Crystal; Symmetry; Functional; Result
Ta3WSi2C6; P3m1; MACE-MPA-0 (machine-learned potential); unit cell volume (Z = 1) 151.9 Å³
Mg2SiO4 (dimagnesium silicate); No. 164; PET-OMat-S (machine-learned potential); "unit cell volume (14 atoms) 151.0 Å³; volume per atom 10.79 Å³"